Simulation summary

DFT (PBE) gives vanadyl molybdate (space group #38) a unit-cell volume (Z = 2) of 175.5 Å³.
LAK predicts that the Ni-Al compound Ni2Al (space group #139) has a unit-cell volume (Z = 2) of 70.16 Å³.
r2SCAN+D4 gives vanadia (space group #12) a unit-cell volume (Z = 2) of 174.7 Å³ and a volume per atom of 12.48 Å³.
PET-MAD-S 1.6 (machine-learned potential) predicts that Sr4SeS2Te (space group Pmmm) has a unit-cell volume (8 atoms) of 246.8 Å³.